Al2GaSi3Tc3 in Pmmn (gap: HSE06, wavelength: 1550, thickness: 500) was studied in r2SCAN with spin-orbit coupling, by independent particles and with the shift to HSE06's gap, at long wavelengths, where its long-wave refractive index by independent particles with spin-orbit coupling equals 3.99 and its long-wave birefringence by independent particles with spin-orbit coupling equals 0.282.